HSE06 run on In2 Se1 Y2 (space group No. 12) finished: unit-cell volume (Z = 2) = 257.8 Å³